Computed values

Crystal  Space group  Theory  Result
FrVS3  P-1  r2SCAN+rVV10  volume of the conventional unit cell (10 atoms) 279.2 Å³
MgCoNi2C  P4/mmm  r2SCAN meta-GGA  volume of the conventional unit cell (5 atoms) 54.35 Å³
BS  R3m  r2SCAN+rVV10  volume of the conventional unit cell (hexagonal axes, 12 atoms) 165.1 Å³; volume per atom 13.76 Å³
AlB2-type HfB2  P6/mmm  MACE-MPA-0 (machine-learned potential)  volume of the conventional unit cell (3 atoms) 29.95 Å³